{"compound": "sarcopside-type nickel orthophosphate(100) surface", "space_group": "P21/c", "system": "outermost layer O, subsurface NiPO2", "method": "r²SCAN+U", "surface energy [J/m²]": 0.6}